Calculations on mobile holes (h⁺) in CdGeAsP (#24) with HSE06 + SOC yield a maximum PF/τ at 300 K of 8.4 ×10¹⁰ W/(m K² s), a maximum PF/τ at 600 K of 30 ×10¹⁰ W/(m K² s) and a maximum PF/τ at 900 K of 54 ×10¹⁰ W/(m K² s).